Calculated properties

## ordered Rb₀.₅K₁.₅Po (P4̄m2)
PBEsol+SOC results
remark: doubtful: it includes the strain energy of another functional's geometry
mixing energy relative to K₂Po and Rb₂Po in the Fm3̄m structure: 3.400 meV/atom